Computed values

crystal; symmetry; case; method; result
Cs3BiO; P31; H at an interstitial site; the study of a defect (r2SCAN+rVV10, against HSE06's band edges); defect formation energy (DFE) with EF at the center of the band gap, under defect-favoring growth conditions 0.76 eV
ordered Cd0.2Zn0.8Te0.8Se0.2; Imm2; Cl substituting for Se; the study of a defect (r2SCAN+rVV10, against HSE06's band edges); "defect formation energy (DFE) with EF at the center of the band gap, under defect-favoring growth conditions 0.63 eV; defect formation energy E_f (most stable site, EF at mid-gap, growth conditions favoring the defect) 0.63 eV"
orthorhombic BaGeO3; -; Mg at an interstitial site; the study of a defect (r2SCAN, against HSE06's band edges); "defect formation energy (DFE) with EF at the center of the band gap, under defect-favoring growth conditions 0.72 eV; interstitial E_f at EF = Eg/2 (elemental chemical potential) -2.70 eV"
AgHg2AlSe4; I-42m; S at an interstitial site; the study of a defect (r2SCAN+rVV10, against HSE06's band edges); "defect formation energy (DFE) with EF at the center of the band gap, under defect-favoring growth conditions 1.48 eV; interstitial E_f at EF = Eg/2 (elemental chemical potential) 1.10 eV"
ordered Cd0.25Zn0.75Se0.25S0.75; R3m; P substituting for S; the study of a defect (r2SCAN, against HSE06's band edges); defect formation energy (DFE) with EF at the center of the band gap, under defect-favoring growth conditions 0.68 eV
MgB7; Imma; Ru substituting for B; the study of a defect (r2SCAN, against HSE06's band edges); defect formation energy (DFE) with EF at the center of the band gap, under defect-favoring growth conditions 4.19 eV
BaAu2O4; I41/a; interstitial H; the study of a defect (r2SCAN, against HSE06's band edges); defect formation energy (DFE) with EF at the center of the band gap, under defect-favoring growth conditions 1.47 eV
beta-CdP2; P43212; Na substituting for Cd; the study of a defect (r2SCAN, against HSE06's band edges); defect formation energy (DFE) with EF at the center of the band gap, under defect-favoring growth conditions 0.85 eV
TaTe2Cl6; P-1; H at an interstitial site; the study of a defect (r2SCAN+rVV10, against HSE06's band edges); defect formation energy (DFE) with EF at the center of the band gap, under defect-favoring growth conditions 0.17 eV